Calculated properties

C$_{17}$H$_{18}$O$_{3}$ in #2 by r2SCAN+rVV10 => NN C–H separation 1.08 Å, NN C–O separation 1.21 Å, d$_{NN}$(C–C) 1.33 Å
NH$_{4}$Sb$_{4}$F$_{13}$ in #82 by r²SCAN => NN N–H separation 1.02 Å, NN H–F separation 1.95 Å, NN Sb–F separation 1.96 Å
Sr$_{2}$Ru$_{2}$P$_{2}$N in #12 by r²SCAN => NN Ru–N separation 1.91 Å, NN Ru–P separation 2.33 Å, NN Sr–N separation 2.73 Å
ZrNiAl-type ErPdAl by r²SCAN => NN Pd–Al separation 2.60 Å, NN Er–Pd separation 2.91 Å
KPt4B4 in I4/m by r²SCAN => NN Pt–B separation 2.09 Å, NN K–B separation 3.28 Å
MgNiSn$_{3}$ in #65 by r²SCAN => NN Ni–Sn separation 2.44 Å, NN Mg–Sn separation 3.26 Å
tetragonal SrCrCoP₂ in No. 119 by r²SCAN => NN Co–P separation 2.28 Å, NN Cr–P separation 2.28 Å, NN Sr–P separation 3.25 Å
Ca$_{4}$Sn$_{2}$N in #141 by r²SCAN => NN Ca–N separation 2.37 Å, d$_{NN}$(Sn–Sn) 3.34 Å